Calculated properties

| crystal | symmetry | case | functional | remark | result |
|---|---|---|---|---|---|
| Zn5Ga7 | C2/m | - | DFT (r2SCAN) | - | E_f 0.11 eV/atom |
| Sc4AuSbO | Cmcm | - | DFT (r2SCAN) | - | resistivity–mean free path product along the worst axis 94.9 ×10⁻¹⁶ Ω m² |
| triclinic Pt₂SrO₄ | P1̄ | - | DFT (r2SCAN) | - | bulk elastic modulus 127 GPa |
| trigonal PuCaRbCl₆ | P3̄1c | - | r2SCAN+rVV10 | - | average volume per atom 33.1 A^3/atom |
| NbCd2 | P6/mmm | - | DFT (PBEsol) | - | lowest optical-branch frequency at the BZ center (negative for an imaginary mode) 47.37 1/cm |
| monoclinic MgAgAcTe₃ | P2₁/m | - | r2SCAN+rVV10 | - | energy above the convex hull 35 meV per atom; cohesive energy E_c 3.87 eV/atom; ρ_calc 6.83 g/cm³; heat of formation with spin-orbit effects included -1.143 eV/atom |
| orthorhombic Pt₂Ir₂La₃Ge₄ | Immm | - | DFT (r2SCAN) | - | average volume per atom 20.8 A^3/atom |
| monoclinic MoVCaO₆ | Cc | - | r2SCAN+U | - | 46 component of the elastic stiffness tensor in Voigt notation -17.4 GPa |
| monoclinic UBaTe₄(100) slab | C2/m | 12.3-Å-thick slab | DFT (PBEsol) | doubtful: the k-mesh, or the interpolation on it, may be too coarse | net spin moment 0.37 μB per atom |
| orthorhombic digallium tritelluride | Imm2 | free carriers (electrons) | HSE06 + spin-orbit coupling | - | S at carrier concentration 1e+18 cm⁻³ and T = 900 K -547 uV/K; S at carrier concentration 1e+19 cm⁻³ and T = 900 K -459 uV/K; S at carrier concentration 1e+20 cm⁻³ and T = 900 K -270 uV/K; S at carrier concentration 1e+21 cm⁻³ and T = 900 K -116 uV/K |
| monoclinic UNiSrS₄ | P2₁/m | - | DFT (r2SCAN) | - | resistivity–mean free path product along the worst axis 240 ×10⁻¹⁶ Ω m²; spin polarization of the current -62 % |
| tetragonal ordered Ga₀.₈Al₀.₂As | I4̄m2 | - | DFT (PBEsol) | - | E_f -0.34 eV/atom |
| tetragonal Rh₅TiCa₂B₂ | P4/mbm | - | DFT (r2SCAN) | - | C_abs/V of a small sphere in water (400–700 nm) 13 μm²/μm³; C_abs/V of a small sphere in water (700–1350 nm) 6.8 μm²/μm³ |
| Hg2Zn3S5 | R3m | -3% uniaxial strain along [1-100], other dimensions held | hybrid DFT (HSE06) | - | calculated E_gap 1.60 eV |
| orthorhombic RhMgSi | Pnma | - | DFT (r2SCAN) | - | partial DOS of Rh 4d states at E_F per eV and Rh atom 0.41; partial DOS of Si 3p states at E_F per eV and Si atom 0.45 |
| monoclinic Al₂Zn₄Mg₃ | C2/m | - | DFT (r2SCAN) | - | 44 component of the elastic stiffness tensor in Voigt notation 27.6 GPa; 55 component of the elastic stiffness tensor in Voigt notation 34.8 GPa; 66 component of the elastic stiffness tensor in Voigt notation 30.0 GPa; 15 component of the elastic stiffness tensor in Voigt notation -9.7 GPa; 25 component of the elastic stiffness tensor in Voigt notation -8.4 GPa; 35 component of the elastic stiffness tensor in Voigt notation -9.8 GPa |
| rhombohedral ScRbO₂ | R3̄m | - | DFT (r2SCAN) | - | strongest infrared line wavenumber 253 1/cm; IR intensity of the most intense mode 2500 km/mol; total intensity of the IR-active modes 3189 km/mol; highest longitudinal-optic (LO) polar mode frequency 601 1/cm |
| trigonal ordered Mg₀.₅Zn₀.₅O | P3m1 | - | DFT (r2SCAN) | - | per-axis rms displacement of Mg atoms from equilibrium at 298 K 0.079 Å; per-axis rms displacement of Zn atoms from equilibrium at 298 K 0.083 Å; per-axis rms displacement of O atoms from equilibrium at 298 K 0.081 Å |
| HfAl2Ga | F222 | - | AM05 | doubtful | Im(ñ) at 589 nm 2.347 |
| orthorhombic PtPd₂P | Pnma | - | DFT (r2SCAN) | - | Im ε_inter at ħω = 0.5 eV 62; Im ε_inter at ħω = 0.75 eV 44; Im ε_inter at ħω = 1 eV 37; Im ε_inter at ħω = 1.25 eV 27; Im ε_inter at ħω = 1.5 eV 24; Im ε_inter at ħω = 2 eV 18 |
| tetragonal Cr₂ThSi₂C(102) slab | P4/mmm | spin polarisation off | DFT (LDA) | - | work function Φ 4.18 eV |
| orthorhombic ThAgCsSe₃ | Cmcm | - | r2SCAN+rVV10 shifted to the HSE06 gap | - | long-wavelength refractive index 2.41; ε_∞ 5.82; n at 589 nm 2.58; optical anisotropy Δn in the long-wavelength limit 0.179; Δn(589 nm) 0.242; Abbe number (ν_d) 10 |
| triclinic Al₃Fe₅Ca₈O₂₀ | P1 | - | r2SCAN+U | - | E_f -2.79 eV/atom |
| rhombohedral Ge₉C(112̄0) slab | R3m | 3.9-Å-thick slab | DFT (LDA) | - | E_vac − E_CBM 4.26 eV |